According to DFT-r2SCAN, a (0001)-oriented NiAs-type iron monoantimonide surface [P6₃/mmc, no. 194] (half a layer of Fe termination above Sb) has a work function of 3.87 eV.
At the DFT-r2SCAN level, a (213̄0)-oriented hexagonal chromium(II) sulfide surface [P6₃/mmc, no. 194] shows a work function of 4.58 eV.
At the DFT-r2SCAN level, a (011̄)-oriented triclinic BiFeOTe₂ surface [P1, no. 1] (Te termination above Bi) shows a work function of 4.60 eV.
At the DFT-r2SCAN level, the (110) surface of YNi4In [F-43m] (ending in 2 Ni over YNi2In) shows a work function of 4.10 eV.